Calculated properties

Q: What does PBEsol give for orthorhombic In2SbPS6 [Pmn21] (remark: doubtful)?
A: The average electronic part of the relative permittivity is 9.978 and the orientationally averaged refractive index in the long-wavelength limit is 3.159.

Q: What does r2SCAN give for rhombohedral CsMgH3 [R-3m]?
A: The average electronic part of the relative permittivity is 3.372, the orientationally averaged refractive index in the long-wavelength limit is 1.836 and the refractive index difference ne − no is -0.001.

Task: estimate the PBEsol result for monoclinic Cu2SiS3 [Cc] (remark: doubtful).
Answer: average electronic part of the relative permittivity 9.329 and orientationally averaged refractive index in the long-wavelength limit 3.054

Q: What does HLE16 give for Ba2AgAuTe2F2 [P-4m2]?
A: The average electronic part of the relative permittivity is 5.426 and the orientationally averaged refractive index in the long-wavelength limit is 2.329.